First-principles data

Within r2SCAN+rVV10 shifted to the HSE06 gap, tetragonal BiCa₂Rb₂As [P4mm] is found to have a long-wavelength limit of the optical refractive index n_∞ of 2.50, a clamped-ion dielectric permittivity ε(∞) of 6.25, a RI at 589 nm of 3.02, a Δn(λ → ∞) of 0.015, a double refraction for 589 nm light of 0.100 and a photon energy at which the direct absorption coefficient reaches 1 μm⁻¹ of 1.77 eV.
Within r2SCAN shifted to the HSE06 gap, MgGaAlS4 [Imma] is found to have a long-wavelength limit of the optical refractive index n_∞ of 2.41, a clamped-ion dielectric permittivity ε(∞) of 5.79, a RI at 589 nm of 2.56, a Δn(λ → ∞) of 0.023, a double refraction for 589 nm light of 0.052 and a photon energy at which the direct absorption coefficient reaches 1 μm⁻¹ of 2.21 eV.
triclinic SnNa₄O₄ [P1̄] was studied in r2SCAN shifted to the HSE06 gap, where its long-wavelength limit of the optical refractive index n_∞ equals 1.66, its clamped-ion dielectric permittivity ε(∞) equals 2.76, its RI at 589 nm equals 1.70, its Δn(λ → ∞) equals 0.036, its double refraction for 589 nm light equals 0.040 and its constringence equals 21.
orthorhombic InZnLaTe₃ [Cmcm] was studied in r2SCAN+rVV10 shifted to the HSE06 gap, where its long-wavelength limit of the optical refractive index n_∞ equals 3.12, its clamped-ion dielectric permittivity ε(∞) equals 9.75, its RI at 589 nm equals 3.73, its Δn(λ → ∞) equals 0.198, its double refraction for 589 nm light equals 0.521 and its photon energy at which the direct absorption coefficient reaches 1 μm⁻¹ equals 1.66 eV.
Within r2SCAN+rVV10 shifted to the HSE06 gap, monoclinic C₄H₆N₄O [P2₁/c] is found to have a long-wavelength limit of the optical refractive index n_∞ of 1.74, a clamped-ion dielectric permittivity ε(∞) of 3.03, a RI at 589 nm of 1.78, a Δn(λ → ∞) of 0.193, a double refraction for 589 nm light of 0.211 and a constringence of 28.
rhombohedral Rb₂PbSe₂O₆ [R3̄m] was studied in r2SCAN shifted to the HSE06 gap, where its long-wavelength limit of the optical refractive index n_∞ equals 1.83, its clamped-ion dielectric permittivity ε(∞) equals 3.36, its RI at 589 nm equals 1.87, its Δn(λ → ∞) equals 0.121, its double refraction for 589 nm light equals 0.132 and its constringence equals 30.
InAlF6 [R-3] was studied in r2SCAN shifted to the HSE06 gap, where its long-wavelength limit of the optical refractive index n_∞ equals 1.43, its clamped-ion dielectric permittivity ε(∞) equals 2.03, its RI at 589 nm equals 1.43, its Δn(λ → ∞) equals 0.000, its double refraction for 589 nm light equals 0.000 and its constringence equals 100.
Rb3BeH5 [I4/mcm] was studied in r2SCAN shifted to the HSE06 gap, where its long-wavelength limit of the optical refractive index n_∞ equals 1.64, its clamped-ion dielectric permittivity ε(∞) equals 2.67, its RI at 589 nm equals 1.67, its Δn(λ → ∞) equals 0.010, its double refraction for 589 nm light equals 0.011 and its constringence equals 28.
Ba8Bi4O17 [I4mm] was studied in r2SCAN shifted to the HSE06 gap, where its long-wavelength limit of the optical refractive index n_∞ equals 2.16, its clamped-ion dielectric permittivity ε(∞) equals 4.65, its RI at 589 nm equals 2.38, its Δn(λ → ∞) equals 0.021, its double refraction for 589 nm light equals 0.046 and its photon energy at which the direct absorption coefficient reaches 1 μm⁻¹ equals 2.31 eV.
monoclinic C₈H₆F₈N₄O₈ [P2₁/c] was studied in r2SCAN+rVV10 shifted to the HSE06 gap, where its long-wavelength limit of the optical refractive index n_∞ equals 1.56, its clamped-ion dielectric permittivity ε(∞) equals 2.45, its RI at 589 nm equals 1.58, its Δn(λ → ∞) equals 0.182, its double refraction for 589 nm light equals 0.194 and its constringence equals 51.
orthorhombic Ta₂SrN₄ [Cmcm] was studied in r2SCAN shifted to the HSE06 gap, where its long-wavelength limit of the optical refractive index n_∞ equals 3.07, its clamped-ion dielectric permittivity ε(∞) equals 9.43, its RI at 589 nm equals 3.47, its Δn(λ → ∞) equals 0.458, its double refraction for 589 nm light equals 0.962 and its photon energy at which the direct absorption coefficient reaches 1 μm⁻¹ equals 1.47 eV.
Within r2SCAN shifted to the HSE06 gap, tetragonal ErKCs₂F₆ [I4/m] is found to have a long-wavelength limit of the optical refractive index n_∞ of 1.47, a clamped-ion dielectric permittivity ε(∞) of 2.17, a RI at 589 nm of 1.48, a Δn(λ → ∞) of 0.001, a double refraction for 589 nm light of 0.001 and a constringence of 90.
Within r2SCAN shifted to the HSE06 gap, monoclinic Al₂S₃ [C2/m] is found to have a long-wavelength limit of the optical refractive index n_∞ of 2.46, a clamped-ion dielectric permittivity ε(∞) of 6.06, a RI at 589 nm of 2.57, a Δn(λ → ∞) of 0.038, a double refraction for 589 nm light of 0.047 and a photon energy at which the direct absorption coefficient reaches 1 μm⁻¹ of 3.03 eV.
monoclinic HfIn₃F₉ [Cc] was studied in r2SCAN shifted to the HSE06 gap, where its long-wavelength limit of the optical refractive index n_∞ equals 1.73, its clamped-ion dielectric permittivity ε(∞) equals 2.99, its RI at 589 nm equals 1.83, its Δn(λ → ∞) equals 0.230, its double refraction for 589 nm light equals 0.362 and its constringence equals 7.3.
monoclinic VMn₅O₁₂ [C2/m] was studied in r2SCAN+U+rVV10 shifted to the HSE06 gap, where its long-wavelength limit of the optical refractive index n_∞ equals 2.44, its clamped-ion dielectric permittivity ε(∞) equals 5.93, its RI at 589 nm equals 2.58, its Δn(λ → ∞) equals 0.526, its double refraction for 589 nm light equals 0.611 and its photon energy at which the direct absorption coefficient reaches 1 μm⁻¹ equals 2.63 eV.
rhombohedral CoO [R3̄m] was studied in r2SCAN+U shifted to the HSE06 gap, where its long-wavelength limit of the optical refractive index n_∞ equals 2.15, its clamped-ion dielectric permittivity ε(∞) equals 4.63, its RI at 589 nm equals 2.21, its constringence equals 27, its photon energy at which the direct absorption coefficient reaches 1 μm⁻¹ equals 4.25 eV and its calculated E_onset − E_g equals 0.77 eV. Measurements on CoO (Fm-3m) find a refractive index of 2.3 (at 589 nm) and an electronic permittivity of 5.3 (295 K).